Calculated properties

| Formula | Space group | System | Theory | Remark | r2SCAN energy of H2 fragments coadsorbed on neighboring sites [eV] |
|---|---|---|---|---|---|
| FeIr2Ga2Al | P4/nmm | (001) surface | r2SCAN meta-GGA | on (001), next to Ga | -0.87 |